DFT results

We ran DFT (LDA) on GeSSe (P3m1, #156) and found that its unit cell volume is 60.38 Å³ and its number of formula units Z is 1.
We ran DFT (r2SCAN) on GeSi2C2Sn (Imm2) and found that its conventional cell volume (12 atoms) is 177.7 Å³ and its volume per atom is 14.81 Å³.
When IrTeBr (P3m1, #156) is calculated with r²SCAN+rVV10, the unit-cell volume is 76.83 Å³ and the number of atoms in the cell is 3.
When GeSb2S4 (I-4m2, #119) is calculated with PET-OMat-S (machine-learned potential), the unit-cell volume is 328.9 Å³, the number of atoms in the cell is 14 and the volume per atom is 23.49 Å³.
When CO2 phase I is calculated with DFT (LDA), the volume of the unit cell is 146.3 Å³, the number of atoms in the cell is 12 and the volume per atom is 12.19 Å³.
When Fe3Sc (R-3m, #166) is calculated with DFT (r2SCAN), the volume of the conventional unit cell (hexagonal axes) is 513.4 Å³, the number of formula units Z is 9 and the volume per atom is 14.26 Å³.
When In2Ru2AcB (P3, #143) is calculated with DFT (r2SCAN), the volume of the unit cell is 393.5 Å³ and the number of atoms in the cell is 18.
We ran DFT (PBEsol) on Gd2O2Te (I4/mmm, #139) and found that its cell volume (10 atoms) is 191.7 Å³.